DFT results

PBEsol+DMFT predicts that ordered Ta0.5Nb0.5Co3 (Pmm2) has an electronic heat capacity coefficient γ of 32.492 mJ/(mol K²).
PBEsol+DMFT gives NbIrSi2 (Pmc2_1) an electronic heat capacity coefficient γ of 3.508 mJ/(mol K²).
PBEsol+DMFT gives NiAg3 (Pmmm) an electronic heat capacity coefficient γ of 8.020 mJ/(mol K²).
PBEsol+DMFT gives Hf2Pd (I4/mmm) an electronic heat capacity coefficient γ of 4.590 mJ/(mol K²).
PBEsol+DMFT predicts that Rh3Co4Ni (Pmm2) has an electronic heat capacity coefficient γ of 107.04 mJ/(mol K²).
PBEsol+DMFT gives Ti3S2Se4 (P-3m1) an electronic heat capacity coefficient γ of 4.914 mJ/(mol K²).
PBEsol+DMFT predicts that Co4HfV3 (Im-3m) has an electronic heat capacity coefficient γ of 105.20 mJ/(mol K²).
PBEsol+DMFT predicts that Mg4Rh3Ni (R-3m) has an electronic heat capacity coefficient γ of 10.664 mJ/(mol K²).